Computed values

Y3Ni8Pt in R3m, rhombohedral by r2SCAN => shortest Ni–Ni distance 2.44 Å, minimum Ni–Pt interatomic distance 2.76 Å, minimum Y–Ni interatomic distance 2.76 Å